compound; space group; method; density [g/cm³]; energy above competing phases [meV/atom]; cohesive energy [eV/atom]; states at Fermi level [per eV per atom]
tetragonal Ba2CaMgPb2 intermetallic; P-4m2, No. 115; DFT-r2SCAN; 5.66; 0; 2.97; 0.01
orthorhombic Pt3Al2 intermetallic; Pnma, No. 62; DFT-PBE; 14.27; 5; 5.62; 0.21